Crystal; Symmetry; System; Method; Remark; Result
rhombohedral In2Cs3Cl9; #167; calculated at 300 K; r²SCAN+rVV10; -; "lattice thermal conductivity (a) 0.53 W/(m K); lattice thermal conductivity (b) 0.53 W/(m K); lattice thermal conductivity (c) 0.47 W/(m K)"
trigonal PtCaGeO6; #163; calculated at 600 K; r2SCAN; -; "lattice thermal conductivity 4.5 W/(m K); isotopically pure lattice thermal conductivity 4.5 W/(m K); lattice thermal conductivity in 100 nm grains 3.6 W/(m K); lattice thermal diffusivity 1.5 mm²/s; isochoric heat capacity 3.07 MJ/(m³ K); heat capacity weighted anharmonic linewidth percent of frequency 3.0"
monoclinic SrGe3S4; #6; calculated at 600 K; r2SCAN; -; "lattice thermal conductivity (a) 0.71 W/(m K); lattice thermal conductivity (b) 1.6 W/(m K); lattice thermal conductivity (c) 0.72 W/(m K)"
monoclinic In2Cu2SiS6; #9; calculated at 300 K; r2SCAN; -; "lattice thermal conductivity (a) 1.2 W/(m K); lattice thermal conductivity (b) 1.1 W/(m K); lattice thermal conductivity (c) 1.2 W/(m K)"
rhombohedral SmRbTe2; #166; calculated at 300 K; r²SCAN+rVV10; -; "lattice thermal conductivity 2.6 W/(m K); isotopically pure lattice thermal conductivity 2.7 W/(m K); lattice thermal conductivity in 100 nm grains 2.1 W/(m K); lattice thermal diffusivity 2.5 mm²/s; isochoric heat capacity 1.07 MJ/(m³ K); heat capacity weighted anharmonic linewidth percent of frequency 1.4"
tetragonal CdCuAgSiTe4; #82; calculated at 300 K; r²SCAN+rVV10; -; "lattice thermal conductivity (a) 2.0 W/(m K); lattice thermal conductivity (b) 2.0 W/(m K); lattice thermal conductivity (c) 1.7 W/(m K)"
rhombohedral IrTe6Br3; #167; calculated at 300 K; r²SCAN+rVV10; -; "lattice thermal conductivity 1.1 W/(m K); isotopically pure lattice thermal conductivity 1.1 W/(m K); lattice thermal conductivity in 100 nm grains 0.88 W/(m K); lattice thermal diffusivity 0.81 mm²/s; isochoric heat capacity 1.30 MJ/(m³ K); heat capacity weighted anharmonic linewidth percent of frequency 2.0"
lacroixite (NaAlPO4F); -; calculated at 600 K; r2SCAN; -; "lattice thermal conductivity (a) 3.1 W/(m K); lattice thermal conductivity (b) 3.5 W/(m K); lattice thermal conductivity (c) 3.0 W/(m K)"
CaCd2P2; P-3m1; at 300 K; r2SCAN; -; "lattice thermal conductivity (a) 3.8 W/(m K); lattice thermal conductivity (b) 3.8 W/(m K); lattice thermal conductivity (c) 2.9 W/(m K)"
rhombohedral ZrCeBa3S6; #167; calculated at 600 K; r²SCAN+rVV10; -; "lattice thermal conductivity (a) 0.87 W/(m K); lattice thermal conductivity (b) 0.87 W/(m K); lattice thermal conductivity (c) 1.4 W/(m K)"
tetragonal In2CuAsTe2; #119; calculated at 600 K; r²SCAN+rVV10; -; "lattice thermal conductivity 3.8 W/(m K); isotopically pure lattice thermal conductivity 3.8 W/(m K); lattice thermal conductivity in 100 nm grains 2.3 W/(m K); lattice thermal diffusivity 2.7 mm²/s; isochoric heat capacity 1.40 MJ/(m³ K); heat capacity weighted anharmonic linewidth percent of frequency 3.6"
D019 SnNi3; -; calculated at 600 K; r2SCAN; "metallic, and in good metals electrons carry most of the heat; by r2SCAN, their part is 64 W/(m K) at 300 K; the lattice part leaves out scattering by electrons, so may be too high"; "lattice thermal conductivity 3.3 W/(m K); isotopically pure lattice thermal conductivity 3.3 W/(m K); lattice thermal conductivity in 100 nm grains 2.8 W/(m K); lattice thermal diffusivity 1.0 mm²/s; isochoric heat capacity 3.25 MJ/(m³ K); heat capacity weighted anharmonic linewidth percent of frequency 3.3"
SrMoSbO6; P-31c; at 300 K; r²SCAN+U; -; "lattice thermal conductivity 3.1 W/(m K); isotopically pure lattice thermal conductivity 3.1 W/(m K); lattice thermal conductivity in 100 nm grains 2.5 W/(m K); lattice thermal diffusivity 1.4 mm²/s; isochoric heat capacity 2.19 MJ/(m³ K); heat capacity weighted anharmonic linewidth percent of frequency 3.7"
monoclinic AlGaO3; #12; calculated at 600 K; r2SCAN; -; "lattice thermal conductivity (a) 8.4 W/(m K); lattice thermal conductivity (b) 16 W/(m K); lattice thermal conductivity (c) 9.8 W/(m K)"
orthorhombic Au2SrP4; #70; calculated at 600 K; r2SCAN; -; "lattice thermal conductivity (a) 1.6 W/(m K); lattice thermal conductivity (b) 1.8 W/(m K); lattice thermal conductivity (c) 0.40 W/(m K)"
trigonal TiLaSbO6; #149; calculated at 600 K; r2SCAN; -; "lattice thermal conductivity (a) 2.9 W/(m K); lattice thermal conductivity (b) 2.9 W/(m K); lattice thermal conductivity (c) 2.3 W/(m K)"
rhombohedral GaInMnS4; #160; calculated at 600 K; r²SCAN+rVV10; "metallic, and in good metals electrons carry most of the heat; the lattice part leaves out scattering by electrons, so may be too high"; "lattice thermal conductivity 2.1 W/(m K); isotopically pure lattice thermal conductivity 2.2 W/(m K); lattice thermal conductivity in 100 nm grains 1.7 W/(m K); lattice thermal diffusivity 1.1 mm²/s; isochoric heat capacity 1.87 MJ/(m³ K); heat capacity weighted anharmonic linewidth percent of frequency 5.6"
Al2CO; R-3m; at 600 K; r2SCAN; -; "lattice thermal conductivity (a) 7.0 W/(m K); lattice thermal conductivity (b) 7.0 W/(m K); lattice thermal conductivity (c) 8.5 W/(m K)"
tetragonal Co2Na5S4Br; #107; calculated at 300 K; r2SCAN; -; "lattice thermal conductivity 1.5 W/(m K); isotopically pure lattice thermal conductivity 1.5 W/(m K); lattice thermal conductivity in 100 nm grains 1.2 W/(m K); lattice thermal diffusivity 0.83 mm²/s; isochoric heat capacity 1.81 MJ/(m³ K); heat capacity weighted anharmonic linewidth percent of frequency 4.0"
tetragonal Ba2S3; #109; calculated at 300 K; r²SCAN+rVV10; -; "lattice thermal conductivity (a) 0.98 W/(m K); lattice thermal conductivity (b) 0.98 W/(m K); lattice thermal conductivity (c) 0.59 W/(m K)"
monoclinic BaP3; #14; calculated at 300 K; r²SCAN+rVV10; -; "lattice thermal conductivity 1.8 W/(m K); isotopically pure lattice thermal conductivity 1.8 W/(m K); lattice thermal conductivity in 100 nm grains 1.3 W/(m K); lattice thermal diffusivity 1.2 mm²/s; isochoric heat capacity 1.47 MJ/(m³ K); heat capacity weighted anharmonic linewidth percent of frequency 1.9"
LaBiSe3; P21/m; at 600 K; r²SCAN+rVV10; -; "lattice thermal conductivity 0.75 W/(m K); isotopically pure lattice thermal conductivity 0.75 W/(m K); lattice thermal conductivity in 100 nm grains 0.66 W/(m K); lattice thermal diffusivity 0.53 mm²/s; isochoric heat capacity 1.41 MJ/(m³ K); heat capacity weighted anharmonic linewidth percent of frequency 6.7"
tetragonal ScFeTeO6; #102; calculated at 600 K; r²SCAN+U; -; "lattice thermal conductivity 6.8 W/(m K); isotopically pure lattice thermal conductivity 6.9 W/(m K); lattice thermal conductivity in 100 nm grains 5.0 W/(m K); lattice thermal diffusivity 2.0 mm²/s; isochoric heat capacity 3.35 MJ/(m³ K); heat capacity weighted anharmonic linewidth percent of frequency 3.1"
orthorhombic ZnHgSe2; #33; calculated at 300 K; r²SCAN+rVV10; -; "lattice thermal conductivity (a) 0.71 W/(m K); lattice thermal conductivity (b) 0.79 W/(m K); lattice thermal conductivity (c) 0.79 W/(m K)"